Simulation summary

We ran r2SCAN on K2Rh3S6 (space group P-31m) and found that its volume is 21.7 A^3/atom.
When tetragonal Sn3Ag (space group I4/mmm) is calculated with PET-OMat-S (machine-learned potential), the volume is 25.3 A^3/atom.